Computed values

| Compound | Space group | Theory | Result |
|---|---|---|---|
| SbBiSe2Te | R3m, rhombohedral | r2SCAN+D3(BJ) | unit cell volume (hexagonal axes) 447.7 Å³; number of formula units Z 3 |
| Mn3Co2Ge5 | Pmmm, orthorhombic | r²SCAN | unit cell volume 143.4 Å³; number of formula units Z 1 |